DFT results

Formula	Space group	Functional	Mean Ge–neighbor distance (12 nearest neighbors) [Å]	Mean Si–neighbor distance (12 nearest neighbors) [Å]
Co10SiGe	C2/m	r²SCAN	2.526	2.509